Computed values

According to dielectric-dependent PBE0, an a-Al0.7Si0.3O0.37N0.86/4H-SiC stack (remark: a learned potential made the glass) has a calculated insulator bandgap Eg of 4.807 eV.
According to dielectric-dependent PBE0, an a-Al0.6Ta0.4O1.9/1L-WSe2 stack (remark: a learned potential made the glass; this method failed its lab check) has a calculated insulator bandgap Eg of 6.488 eV.
According to dielectric-dependent PBE0, an a-Al0.9Nb0.1O1.6/4H-SiC stack (remark: a learned potential made the glass) has a calculated insulator bandgap Eg of 6.923 eV.
At the dielectric-dependent PBE0 level, amorphous Pr0.6Ge0.4O1.7 on GaN (remark: a learned potential made the glass; 4f levels left out) shows a calculated insulator bandgap Eg of 5.499 eV.
At the dielectric-dependent PBE0 level, an a-SiO0.8N0.8/3C-SiC stack (remark: a learned potential made the glass; this method failed its lab check) shows a calculated insulator bandgap Eg of 6.428 eV.
At the dielectric-dependent PBE0 level, an a-Al0.6Zr0.4O1.7/GaN stack (remark: a learned potential made the glass) shows a calculated insulator bandgap Eg of 6.64 eV.
According to dielectric-dependent PBE0, an a-Hf2Nd2O7/Si stack (remark: a learned potential made the glass; this method failed its lab check; 4f levels left out) has a calculated insulator bandgap Eg of 5.649 eV.
According to dielectric-dependent PBE0, an a-Si3N4/InAlAs2 stack (remark: a learned potential made the glass; this method failed its lab check) has a calculated insulator bandgap Eg of 4.655 eV.
According to dielectric-dependent PBE0, an a-Ca0.9Sc0.1O1.05/Ge stack (remark: a learned potential made the glass; this method failed its lab check) has a calculated insulator bandgap Eg of 4.971 eV.
At the dielectric-dependent PBE0 level, an a-Ti0.9Ta0.1O1.76N0.2/GaN stack (remark: a learned potential made the glass) shows a calculated insulator bandgap Eg of 4.019 eV.
At the dielectric-dependent PBE0 level, amorphous Ge0.8Si0.2O1.22N0.52 on monolayer MoS2 (remark: a learned potential made the glass; this method failed its lab check) shows a calculated insulator bandgap Eg of 4.950 eV.
According to dielectric-dependent PBE0, an a-GeO2/Si stack (remark: a learned potential made the glass; this method failed its lab check) has a calculated insulator bandgap Eg of 6.645 eV.